## Zn2RuSc3 (space group #65)
DFT-r2SCAN results
main component V_zz of the EFG tensor at Ru: 5.37 ×10²¹ V/m²
η_Q(Ru): 0.75
unsigned quadrupole coupling constant (QCC) of Ru: 59.7 MHz
highest pure quadrupole resonance frequency of ruthenium: 16.4 MHz
main component V_zz of the EFG tensor at Zn: -0.41 ×10²¹ V/m²
η_Q(Zn): 0.63

## U2Fr2S5 (space group #64)
r2SCAN+rVV10 results
m*_h,b: 7.8 m_e
hole effective mass along the c axis: 7.9 m_e

## Ni2Ge (dinickel germanide) (space group #194), under biaxial strain of -1% in the (0001) plane
PET-OMat-S (machine-learned potential) results
lowest q = 0 optical phonon frequency ν_opt (minus sign if imaginary): 99.05 cm⁻¹

## Ni2GdSi2 (space group #139)
DFT-r2SCAN results
incompressibility: 142 GPa

## Sc6SiSe2S3 (space group #12)
DFT-r2SCAN results
formation energy per atom: -1.8 eV atom⁻¹

## Np2RbCs3Se6 (space group #12)
r2SCAN+rVV10 results
absolute local spin moment on Np including SOC: 2.83 μB

## InTa3Se6 (space group P-62m)
DFT-PBEsol results
formation energy per atom: -0.8 eV atom⁻¹

## ZrHfSc2 (space group #160)
DFT-r2SCAN results
intraband plasma frequency: 2.89 eV
square root of the mean-square Fermi velocity: 2.56 ×10⁵ m/s
ρλ: 16.2 ×10⁻¹⁶ Ω m²
lowest free-carrier plasma energy: 1.45 eV
plasma frequency along the direction where it is highest: 3.39 eV
figure of merit ρλ along the optimal transport axis: 11.7 ×10⁻¹⁶ Ω m²

## sulvanite Cu3NbS4 (space group P-43m), at 600 K
DFT-r2SCAN results
upper cut-off frequency enclosing 50% of the integrated spectral thermal conductivity κ(ω): 41 cm⁻¹
upper cut-off frequency enclosing 90% of the integrated spectral thermal conductivity κ(ω): 79 cm⁻¹

## In3B3N4As2 (space group #38)
DFT (LDA) results
calculated band-gap energy: 0.0 eV

## SnSi8C (space group #160), P = 6 GPa
DFT-r2SCAN results
cell volume per atom: 18 A^3/atom

## SnS2 (tin(IV) sulfide) (space group #227), free carriers (electrons)
HSE06+SOC results
maximum power factor divided by relaxation time at 300 K: 8.6 ×10¹⁰ W/(m K² s)
maximum power factor divided by relaxation time at 600 K: 23 ×10¹⁰ W/(m K² s)
maximum power factor divided by relaxation time at 900 K: 41 ×10¹⁰ W/(m K² s)

## SiI4 (tetraiodosilane) (space group #121)
HSE06+D3 results
calculated band-gap energy: 3.7 eV

## MgB4 (magnesium tetraboride) (space group #62), hole carriers
r2SCAN+SOC results
remark: The undoped crystal's own electrons and holes change the coefficient by 10 μV/K or more up to 10¹⁸ per cm³ at 600 K and up to 10¹⁹ at 900 K, and the second set's often at heavier doping and lower temperature too. Those values hang on the gap, and on giving electrons and holes the same relaxation time. r2SCAN usually makes a gap too narrow. HSE06 gives these bands a gap of 0.67 eV
maximum power factor divided by relaxation time at 300 K: 3.1 ×10¹⁰ W/(m K² s)
maximum power factor divided by relaxation time at 600 K: 8.0 ×10¹⁰ W/(m K² s)
maximum power factor divided by relaxation time at 900 K: 14 ×10¹⁰ W/(m K² s)

## AgW3O8 (space group #12)
MACE-MPA-0 (machine-learned potential) results
incompressibility: 11 GPa

## Sn3Se2S2 (space group #12)
DFT-HSE06 results
calculated band-gap energy: 0.7 eV

## Mn9Nb2Ta (space group #166)
DFT-r2SCAN results
Fermi-level density of states g(E_F) in the presence of SOC: 0.75 per eV per atom
spin-orbit-corrected cohesive energy E_coh: 4.02 eV atom⁻¹

## Ta3LuO9 (space group #11), (001)-oriented surface, terminated by 2 O over Lu, from the bulk band edges
DFT-HSE06 results
surface ionization energy: 8.2 eV

## Zn3Ru (space group #47)
optB86b-vdW results
density of states within about 0.2 eV of the Fermi energy: 0.731 states/eV per atom
average v_F: 3.905 10⁵ m/s

## GaFe6B2 (space group #71)
DFT-r2SCAN results
volumetric mass density: 7.58 g cm⁻³

## Cd3O2S (space group Cc), (010) surface, 5.7 Å film
DFT-HSE06 results
calculated direct gap E_g,dir: 2.481 eV

## Al4Au3MgCa2 (space group #21), In-on-Al substitution (site 1 of 3), 1/12 substitution
DFT-PBEsol results
remark: doubtful: it relaxed to a cell whose proportions differ from the given one's by over 8%
density of states within about 0.4 eV of the Fermi energy: 0.498 states/eV per atom

## CuSe2O5 (copper diselenite) (space group #15), (100)-oriented surface, terminated by Se over 2 O, from the bulk band edges
r2SCAN+rVV10 results
surface ionization energy: 5.9 eV

## InYTl2Cl6 (space group #146)
r2SCAN+rVV10 results
calculated smallest same-k valence-to-conduction gap with SOC: 2.82 eV